1. rhombohedral ScSiSe₃ (space group #148), for T = 600 K: r2SCAN+rVV10 lattice heat conductivity 3.8 W/(m·K), isotopically pure lattice thermal conductivity 3.8 W/(m·K), lattice contribution to the thermal conductivity with 100 nm grains 2.6 W/(m·K), lattice component of thermal diffusivity 2.3 mm²/s, C_V 1.66 MJ/(m³ K), anharmonic phonon linewidth as a percentage of phonon frequency (weighted by heat capacity) 2.3
2. orthorhombic Mg₂Mn₃O₈ (space group #31): HSE06 maximum absolute site-projected moment within Mn spheres 2.62 Bohr magnetons